Formula & Symmetry & Case & Method & Remark & Conduction band minimum below the vacuum level [eV] \\
\hline
Hf1 Se1 Te1 & Cm & two-dimensional (2D) nanosheet, 2L & HSE06+D3(BJ) & doubtful: this k-mesh is coarse for a metal & 4.71 \\
C24H18CuN2O8(101) slab & P-1 & top layer NH (out of C5O2NH4), then C (out of C3OH), H (out of OH2) and C, from the bulk band edges & DFT-HSE06 & - & 3.38 \\